With r2SCAN with HSE06 band edges, we obtain for O vacancy in Sc2In4O9 (space group P-3c1) (site 12g at 0.04 0.36 0.92) (remark: further charges may be stable) a ZPL for capture of a valence-band hole (initial charge state +1) of 2.64 eV, a Franck-Condon shift d_FC for capture of a hole by a center of charge +1 of 0.98 eV, a mean phonon energy ħω for hole capture at q = +1 of 47 meV, a lower bound to the Huang-Rhys S factor for hole capture at a centre in charge state +1 of 20.8, a classical hole capture barrier (q = +1) of 0.70 eV and an emission maximum assuming radiative hole capture by a center of charge +1 of 1.66 eV.
Calculations on Mg_i in clinopyroxene MgGeO3 (space group C2/c, #15) with r2SCAN with HSE06 band edges (remark: further charges may be stable) yield a ZPL for capture of a valence-band hole (initial charge state 0) of 2.70 eV, a Franck-Condon shift d_FC for capture of a hole by a center of charge 0 of 1.32 eV, a mean phonon energy ħω for hole capture at q = 0 of 66 meV, a lower bound to the Huang-Rhys S factor for hole capture at a centre in charge state 0 of 20.0, a classical hole capture barrier (q = 0) of 0.37 eV and an emission maximum assuming radiative hole capture by a center of charge 0 of 1.39 eV.
With r2SCAN with HSE06 band edges, we obtain for V_Li in LiHo3Ge2O8F2 (space group C2/c, #15) (remark: further charges may be stable) a ZPL position for electron capture by a center of charge 0 of 4.58 eV, a relaxation energy E_rel (electron capture, initial charge 0) of 1.52 eV, an avg. phonon energy (e⁻ capture at q = 0) of 46 meV, a HR factor S, lower limit (e⁻ capture, charge state 0) of 33.2, a classical barrier for nonradiative electron capture in the 0 charge state of 1.53 eV and a photoluminescence peak energy for radiative recombination of a conduction-band electron with the defect in charge state 0 of 3.06 eV.
With r2SCAN with HSE06 band edges, we obtain for interstitial Li in PdSO4 (space group C2/c) (remark: further charges may be stable) a ZPL for capture of a valence-band hole (initial charge state 0) of 1.90 eV, a Franck-Condon shift d_FC for capture of a hole by a center of charge 0 of 0.57 eV, a mean phonon energy ħω for hole capture at q = 0 of 77 meV, a lower bound to the Huang-Rhys S factor for hole capture at a centre in charge state 0 of 7.4, a classical hole capture barrier (q = 0) of 0.77 eV and an emission maximum assuming radiative hole capture by a center of charge 0 of 1.33 eV.
Calculations on V_O in ordered Hf0.5Zr0.5O2 (space group P2_1, #4) (2a site at (0.43, 0.14, 0.37)) with DD-RSH-CAM (remark: further charges may be stable) yield a ZPL for capture of a valence-band hole (initial charge state +1) of 4.25 eV, a Franck-Condon shift d_FC for capture of a hole by a center of charge +1 of 1.08 eV, a mean phonon energy ħω for hole capture at q = +1 of 54 meV, a lower bound to the Huang-Rhys S factor for hole capture at a centre in charge state +1 of 20.2, a classical hole capture barrier (q = +1) of 2.33 eV and an emission maximum assuming radiative hole capture by a center of charge +1 of 3.17 eV.
Calculations on Li_Al in α-LiAlSi2O6 with r2SCAN with HSE06 band edges (remark: further charges may be stable) yield a ZPL position for electron capture by a center of charge -1 of 4.80 eV, a relaxation energy E_rel (electron capture, initial charge -1) of 1.56 eV, an avg. phonon energy (e⁻ capture at q = -1) of 86 meV, a HR factor S, lower limit (e⁻ capture, charge state -1) of 18.2, a classical barrier for nonradiative electron capture in the -1 charge state of 1.69 eV and a photoluminescence peak energy for radiative recombination of a conduction-band electron with the defect in charge state -1 of 3.25 eV.
Calculations on Au_i in Au3ScO6 (space group P-1, #2) with r2SCAN with HSE06 band edges (remark: further charges may be stable) yield a ZPL position for electron capture by a center of charge +1 of 1.51 eV, a relaxation energy E_rel (electron capture, initial charge +1) of 0.89 eV, a photoluminescence peak energy for radiative recombination of a conduction-band electron with the defect in charge state +1 of 0.61 eV and a 300 K emission peak width (FWHM) for capture of a CBM electron by the +1 charge state of 0.52 eV.
Calculations on V_Ru in RuAsSe (space group P2_1, #4) (2a site at (0.22, 0.5, 0.96)) with r2SCAN with HSE06 band edges (remark: further charges may be stable) yield a ZPL position for electron capture by a center of charge 0 of 0.86 eV, a relaxation energy E_rel (electron capture, initial charge 0) of 0.11 eV, an avg. phonon energy (e⁻ capture at q = 0) of 22 meV, a HR factor S, lower limit (e⁻ capture, charge state 0) of 4.8, a classical barrier for nonradiative electron capture in the 0 charge state of 1.35 eV and a photoluminescence peak energy for radiative recombination of a conduction-band electron with the defect in charge state 0 of 0.76 eV.
With r2SCAN+rVV10 with HSE06 band edges, we obtain for Te_Cl in GaTeCl (space group Pnnm, #58) a ZPL for capture of a valence-band hole (initial charge state -1) of 1.61 eV, a Franck-Condon shift d_FC for capture of a hole by a center of charge -1 of 0.21 eV, a mean phonon energy ħω for hole capture at q = -1 of 21 meV, a lower bound to the Huang-Rhys S factor for hole capture at a centre in charge state -1 of 10.0, a classical hole capture barrier (q = -1) of 2.32 eV and an emission maximum assuming radiative hole capture by a center of charge -1 of 1.40 eV.
With r2SCAN with HSE06 band edges, we obtain for V_O in ordered Mg0.75Zn0.25O (space group P-43m, #215) (remark: further charges may be stable) a ZPL position for electron capture by a center of charge +2 of 2.39 eV, a relaxation energy E_rel (electron capture, initial charge +2) of 1.07 eV, an avg. phonon energy (e⁻ capture at q = +2) of 41 meV, a HR factor S, lower limit (e⁻ capture, charge state +2) of 26.4, a classical barrier for nonradiative electron capture in the +2 charge state of 0.41 eV and a photoluminescence peak energy for radiative recombination of a conduction-band electron with the defect in charge state +2 of 1.32 eV.
With r2SCAN with HSE06 band edges, we obtain for Be_B in BaBPO5 (space group P3_221, #154) (remark: further charges may be stable) a ZPL position for electron capture by a center of charge 0 of 5.79 eV, a relaxation energy E_rel (electron capture, initial charge 0) of 1.57 eV, an avg. phonon energy (e⁻ capture at q = 0) of 97 meV, a classical barrier for nonradiative electron capture in the 0 charge state of 2.84 eV, a photoluminescence peak energy for radiative recombination of a conduction-band electron with the defect in charge state 0 of 4.22 eV and a 300 K emission peak width (FWHM) for capture of a CBM electron by the 0 charge state of 0.94 eV.
With r2SCAN with HSE06 band edges, we obtain for Li_Sr in Sr2GaTaO6 (space group I4/m, #87) a ZPL position for electron capture by a center of charge 0 of 4.93 eV, a relaxation energy E_rel (electron capture, initial charge 0) of 1.12 eV, an avg. phonon energy (e⁻ capture at q = 0) of 55 meV, a HR factor S, lower limit (e⁻ capture, charge state 0) of 20.4, a classical barrier for nonradiative electron capture in the 0 charge state of 3.25 eV and a photoluminescence peak energy for radiative recombination of a conduction-band electron with the defect in charge state 0 of 3.81 eV.
With r2SCAN+rVV10 with HSE06 band edges, we obtain for Ga_W in 2H-WSe2 (remark: further charges may be stable) a ZPL position for electron capture by a center of charge 0 of 0.93 eV, a relaxation energy E_rel (electron capture, initial charge 0) of 0.08 eV, an avg. phonon energy (e⁻ capture at q = 0) of 19 meV, a HR factor S, lower limit (e⁻ capture, charge state 0) of 4.4, a classical barrier for nonradiative electron capture in the 0 charge state of 2.17 eV and a photoluminescence peak energy for radiative recombination of a conduction-band electron with the defect in charge state 0 of 0.85 eV.
Calculations on Li_Zn in ordered Mg0.75Zn0.25Te (space group P-43m, #215) with r2SCAN+rVV10 with HSE06 band edges (remark: further charges may be stable) yield a ZPL position for electron capture by a center of charge 0 of 2.34 eV, a relaxation energy E_rel (electron capture, initial charge 0) of 0.54 eV, an avg. phonon energy (e⁻ capture at q = 0) of 23 meV, a HR factor S, lower limit (e⁻ capture, charge state 0) of 23.6, a classical barrier for nonradiative electron capture in the 0 charge state of 1.50 eV and a photoluminescence peak energy for radiative recombination of a conduction-band electron with the defect in charge state 0 of 1.80 eV.
With r2SCAN with HSE06 band edges, we obtain for interstitial Bi in Bi2MgO4 (space group C2/m) a ZPL for capture of a valence-band hole (initial charge state -1) of 2.28 eV, a Franck-Condon shift d_FC for capture of a hole by a center of charge -1 of 0.56 eV, an emission maximum assuming radiative hole capture by a center of charge -1 of 1.72 eV and a full width at half maximum of the emission band at room temperature for hole capture at charge -1 of 0.44 eV.
Calculations on Cl_O in ordered Hf0.5Ti0.5O2 (space group P-1, #2) (2i position, fractional coordinates 0.22, 0.08, 0.88) with r2SCAN with HSE06 band edges (remark: further charges may be stable) yield a ZPL for capture of a valence-band hole (initial charge state 0) of 3.99 eV, a Franck-Condon shift d_FC for capture of a hole by a center of charge 0 of 0.61 eV, a mean phonon energy ħω for hole capture at q = 0 of 80 meV and an emission maximum assuming radiative hole capture by a center of charge 0 of 3.37 eV.
With r2SCAN with HSE06 band edges, we obtain for V_Sb in half-Heusler TbPtSb (remark: further charges may be stable) a ZPL position for electron capture by a center of charge +1 of 0.63 eV, a relaxation energy E_rel (electron capture, initial charge +1) of 0.05 eV, a photoluminescence peak energy for radiative recombination of a conduction-band electron with the defect in charge state +1 of 0.58 eV and a 300 K emission peak width (FWHM) for capture of a CBM electron by the +1 charge state of 0.12 eV.
Calculations on V_H in C6H4CsNO3 (space group P2_1/c, #14) (4e (0.43, 0.12, 0.7)) with r2SCAN+rVV10 with HSE06 band edges yield a ZPL position for electron capture by a center of charge +1 of 2.80 eV, a relaxation energy E_rel (electron capture, initial charge +1) of 1.67 eV, a photoluminescence peak energy for radiative recombination of a conduction-band electron with the defect in charge state +1 of 1.13 eV and a 300 K emission peak width (FWHM) for capture of a CBM electron by the +1 charge state of 0.90 eV.
Calculations on F_Te in ZnAlSbTe (space group R3m, #160) with r2SCAN+rVV10 with HSE06 band edges yield a ZPL for capture of a valence-band hole (initial charge state -3) of 1.73 eV, a Franck-Condon shift d_FC for capture of a hole by a center of charge -3 of 0.24 eV, a mean phonon energy ħω for hole capture at q = -3 of 24 meV, a lower bound to the Huang-Rhys S factor for hole capture at a centre in charge state -3 of 10.2, a classical hole capture barrier (q = -3) of 2.27 eV and an emission maximum assuming radiative hole capture by a center of charge -3 of 1.49 eV.
Calculations on W_V in alphaII-VO(PO4) with r2SCAN+rVV10 with HSE06 band edges (remark: further charges may be stable) yield a ZPL for capture of a valence-band hole (initial charge state 0) of 2.09 eV, a Franck-Condon shift d_FC for capture of a hole by a center of charge 0 of 0.66 eV, a mean phonon energy ħω for hole capture at q = 0 of 111 meV, a lower bound to the Huang-Rhys S factor for hole capture at a centre in charge state 0 of 6.0, a classical hole capture barrier (q = 0) of 0.77 eV and an emission maximum assuming radiative hole capture by a center of charge 0 of 1.43 eV.
With r2SCAN+rVV10 with HSE06 band edges, we obtain for S_O in C2H10N2O6P2Zn2 (space group P2_1/c, #14) (4e (0.01, 0.67, 0.5)) a ZPL position for electron capture by a center of charge +1 of 5.97 eV, a relaxation energy E_rel (electron capture, initial charge +1) of 0.84 eV, an avg. phonon energy (e⁻ capture at q = +1) of 83 meV, a classical barrier for nonradiative electron capture in the +1 charge state of 7.78 eV, a photoluminescence peak energy for radiative recombination of a conduction-band electron with the defect in charge state +1 of 5.12 eV and a 300 K emission peak width (FWHM) for capture of a CBM electron by the +1 charge state of 0.65 eV.
With r2SCAN with HSE06 band edges, we obtain for V_S in Cu3P4S3Br3 (space group Pnma, #62) (4c site (0.44, 0.25, 0.38)) a ZPL for capture of a valence-band hole (initial charge state -1) of 1.97 eV, a Franck-Condon shift d_FC for capture of a hole by a center of charge -1 of 0.57 eV, a mean phonon energy ħω for hole capture at q = -1 of 31 meV, a lower bound to the Huang-Rhys S factor for hole capture at a centre in charge state -1 of 18.5, a classical hole capture barrier (q = -1) of 0.85 eV and an emission maximum assuming radiative hole capture by a center of charge -1 of 1.39 eV.
Calculations on V_N in Y4N2S3 (space group Pnnm, #58) with r2SCAN with HSE06 band edges (remark: further charges may be stable) yield a ZPL for capture of a valence-band hole (initial charge state +2) of 1.25 eV, a Franck-Condon shift d_FC for capture of a hole by a center of charge +2 of 0.70 eV, a mean phonon energy ħω for hole capture at q = +2 of 33 meV, a lower bound to the Huang-Rhys S factor for hole capture at a centre in charge state +2 of 21.2, a classical hole capture barrier (q = +2) of 0.11 eV and an emission maximum assuming radiative hole capture by a center of charge +2 of 0.55 eV.
Calculations on V_Mo in Sr2MgMoO6 (space group I4/m, #87) with r2SCAN with HSE06 band edges (remark: further charges may be stable) yield a ZPL for capture of a valence-band hole (initial charge state -2) of 1.96 eV.